Calculated properties

We ran DFT-HSE06 on Ba2IrN6 (#225) and found that its frequency of the lowest Γ-point optical mode (negative values denote imaginary frequencies) is -680.6 1/cm.
We ran DFT-HSE06 on MgCd3Hg2S6 (#156) (-0.8% [11-20] uniaxial strain) and found that its frequency of the lowest Γ-point optical mode (negative values denote imaginary frequencies) is 23.51 1/cm.
We ran HSE03 on Ti3AlC (Pm-3m) (+1.2% biaxial strain in the (001) plane) and found that its frequency of the lowest Γ-point optical mode (negative values denote imaginary frequencies) is 212.0 1/cm.
We ran BEEF-vdW on In2GaAlP4 (#115) and found that its frequency of the lowest Γ-point optical mode (negative values denote imaginary frequencies) is 61.70 1/cm.
We ran PET-OMat-S (machine-learned potential) on Ta2ZrN3 (Ima2) and found that its frequency of the lowest Γ-point optical mode (negative values denote imaginary frequencies) is 148.7 1/cm.
We ran DFT-r2SCAN on InAlSb2 (P-4m2) (+1.6% biaxial strain in the (001) plane) and found that its frequency of the lowest Γ-point optical mode (negative values denote imaginary frequencies) is 40.80 1/cm.
We ran DFT-PBEsol on InAl2N3 (#119) and found that its frequency of the lowest Γ-point optical mode (negative values denote imaginary frequencies) is 156.6 1/cm, its average lattice thermal conductivity at 300 K is 89.62 W/m·K, its phonon thermal conductivity κ_ph in the plane normal to c at 300 K is 109.9 W/m·K and its mean phonon thermal conductivity κ_ph at 300 K, excluding phonon-isotope scattering is 90.19 W/m·K.
When A15 Mo3Sn (under biaxial strain of +1.6% in the (110) plane) is calculated with DFT-HSE06, the frequency of the lowest Γ-point optical mode (negative values denote imaginary frequencies) is 98.72 1/cm.
When Zr2TeSe6 (#12) is calculated with r2SCAN+rVV10, the frequency of the lowest Γ-point optical mode (negative values denote imaginary frequencies) is 45.84 1/cm.
When Al3BP4 (Amm2) is calculated with DFT-PBEsol, the frequency of the lowest Γ-point optical mode (negative values denote imaginary frequencies) is 92.98 1/cm.
When NaCaTeI (#160) is calculated with DFT-PBEsol, the frequency of the lowest Γ-point optical mode (negative values denote imaginary frequencies) is 57.66 1/cm, the mean clamped-ion dielectric constant is 4.811, the average lattice thermal conductivity at 300 K is 1.038 W/m·K, the phonon thermal conductivity κ_ph in the plane normal to c at 300 K is 1.231 W/m·K, the lattice thermal conductivity κ_L along c at 300 K is 0.651 W/m·K and the mean phonon thermal conductivity κ_ph at 300 K, excluding phonon-isotope scattering is 1.041 W/m·K.
We ran MACE-MPA-0 (machine-learned potential) on nickel disilicide (NiSi2) (#225) (under biaxial strain of +1.5% in the (110) plane) and found that its frequency of the lowest Γ-point optical mode (negative values denote imaginary frequencies) is 245.7 1/cm.
We ran vdW-DF2 on SrRuTeO6 (#149) (at 20 GPa) and found that its frequency of the lowest Γ-point optical mode (negative values denote imaginary frequencies) is 66.16 1/cm.
We ran MACE-MPA-0 (machine-learned potential) on EuNi4Sb2 (#136) and found that its frequency of the lowest Γ-point optical mode (negative values denote imaginary frequencies) is 60.19 1/cm.
When LaVGeN (#129) is calculated with PET-OMat-S (machine-learned potential), the frequency of the lowest Γ-point optical mode (negative values denote imaginary frequencies) is 94.06 1/cm.
We ran SOGGA11 on CaRuSi2 (#123) and found that its frequency of the lowest Γ-point optical mode (negative values denote imaginary frequencies) is 42.60 1/cm.
When In2Ga4NP4As (#1) is calculated with DFT-PBEsol, the frequency of the lowest Γ-point optical mode (negative values denote imaginary frequencies) is 62.72 1/cm.
We ran PET-OMat-S (machine-learned potential) on Hf2NbAs (P4/mmm) and found that its frequency of the lowest Γ-point optical mode (negative values denote imaginary frequencies) is 84.50 1/cm.
When Rh2CoAl3 (#123) is calculated with DFT-PBEsol, the frequency of the lowest Γ-point optical mode (negative values denote imaginary frequencies) is 125.7 1/cm.
We ran rVV10 on C50H48N6Se2 (#2) and found that its frequency of the lowest Γ-point optical mode (negative values denote imaginary frequencies) is 34.12 1/cm.
When Mg2CdZnO4 (P-4m2) (+0.5% uniaxial strain along [001]) is calculated with DFT-PBEsol, the frequency of the lowest Γ-point optical mode (negative values denote imaginary frequencies) is 76.17 1/cm, the mean clamped-ion dielectric constant is 4.194 and the directionally averaged long-wavelength refractive index is 2.048.
We ran DFT-PBEsol on NaCuC2 (P4/mmm) and found that its frequency of the lowest Γ-point optical mode (negative values denote imaginary frequencies) is 93.43 1/cm.
When Cd2Hg2STe3 (P3m1) is calculated with DFT (LDA), the frequency of the lowest Γ-point optical mode (negative values denote imaginary frequencies) is 16.75 1/cm.
When Sc4RhIn (#123) (same cell size and shape as Hf4RhIn) is calculated with DFT-PBEsol, the frequency of the lowest Γ-point optical mode (negative values denote imaginary frequencies) is 81.68 1/cm.